## AgCu2PS4(010) [Pmn21]/LiO(10-10) [P63/mmc] heterojunction
r2SCAN+rVV10 with HSE06 band edges results
barrier height for holes going from AgCu2PS4 to LiO: -1.03 eV
barrier height for electrons going from LiO to AgCu2PS4: -2.90 eV

## Pbcm PbO(100) on R-3m KLaTe2(0001)
r2SCAN+rVV10 with HSE06 band edges results
barrier height for holes going from PbO to KLaTe2: -2.26 eV
barrier height for electrons going from KLaTe2 to PbO: -1.32 eV

## GaSb(110) [F-43m]/SrTa2O6(001) [Pnma] heterojunction
r2SCAN+rVV10 with HSE06 band edges results
barrier height for holes going from GaSb to SrTa2O6: 4.25 eV
barrier height for electrons going from SrTa2O6 to GaSb: 0.0626 eV

## Fm-3m CaSe(100) on I-42m Cu2HgSiTe4(001)
r2SCAN+rVV10 with HSE06 band edges results
barrier height for holes going from CaSe to Cu2HgSiTe4: -1.02 eV
barrier height for electrons going from Cu2HgSiTe4 to CaSe: 1.13 eV

## Fm-3m PbSe(110) on Aea2 Si2CN4(100)
r2SCAN+rVV10 with HSE06 band edges results
barrier height for holes going from PbSe to Si2CN4: 2.15 eV

## MgO(100) [Fm-3m]/Ag3PS4(100) [Pmn21] heterojunction
r2SCAN+rVV10 with HSE06 band edges results
barrier height for holes going from MgO to Ag3PS4: -0.335 eV
barrier height for electrons going from Ag3PS4 to MgO: 4.06 eV

## ZnWO4(010) [P2/c]/AlAsO4(01-12) [P3121] heterojunction
r2SCAN+rVV10 with HSE06 band edges results
barrier height for holes going from ZnWO4 to AlAsO4: 0.211 eV
barrier height for electrons going from AlAsO4 to ZnWO4: -1.67 eV

## Ba3As2O8(01-12) [R-3m]/RbErS2(10-14) [R-3m] heterojunction
r2SCAN+rVV10 with HSE06 band edges results
remark: 4f levels left out
barrier height for holes going from Ba3As2O8 to RbErS2: -2.89 eV
barrier height for electrons going from RbErS2 to Ba3As2O8: 0.217 eV

## MgGeAs2(101) [I-42d]/AgAlSe2(101) [I-42d] heterojunction, coincidence cell 3
r2SCAN+rVV10 with HSE06 band edges results
remark: this method missed its lab check
barrier height for holes going from MgGeAs2 to AgAlSe2: 0.57 eV
barrier height for electrons going from AgAlSe2 to MgGeAs2: -0.23 eV

## RbTbS2(10-14) [R-3m]/AlF3(11-20) [R-3c] heterojunction
r2SCAN+rVV10 with HSE06 band edges results
remark: 4f levels left out
barrier height for holes going from RbTbS2 to AlF3: 6.49 eV
barrier height for electrons going from AlF3 to RbTbS2: -1.14 eV

## P63/mmc BN(0001) on F-43m TiPtSn(110)
r2SCAN+rVV10 with HSE06 band edges results
barrier height for holes going from BN to TiPtSn: -2.71 eV
barrier height for electrons going from TiPtSn to BN: 1.60 eV

## AgAlTe2(110) [I-42d]/SiC(110) [F-43m] heterojunction
r2SCAN+rVV10 with HSE06 band edges results
barrier height for holes going from AgAlTe2 to SiC: 0.848 eV
barrier height for electrons going from SiC to AgAlTe2: 0.586 eV

## Bi2Te2S(0001) [R-3m]/CaMg2As2(0001) [P-3m1] heterojunction
r2SCAN+rVV10 with HSE06 band edges results
barrier height for holes going from Bi2Te2S to CaMg2As2: -0.939 eV
barrier height for electrons going from CaMg2As2 to Bi2Te2S: -2.55 eV

## F-43m ZnTe(100) on I-42d CuAlTe2(001), fit 3
r2SCAN+rVV10 results
remark: not checked against measurements
barrier height for holes going from ZnTe to CuAlTe2: -0.43 eV
barrier height for electrons going from CuAlTe2 to ZnTe: -0.41 eV

## YCuO2(10-10) [P63/mmc]/Ca3AsN(110) [Pnma] heterojunction
r2SCAN+rVV10 with HSE06 band edges results
barrier height for holes going from YCuO2 to Ca3AsN: -2.28 eV
barrier height for electrons going from Ca3AsN to YCuO2: 0.02 eV

## KAs(001) [P212121]/SrS(100) [Fm-3m] heterojunction
r2SCAN+rVV10 with HSE06 band edges results
barrier height for holes going from KAs to SrS: 2.41 eV
barrier height for electrons going from SrS to KAs: 0.336 eV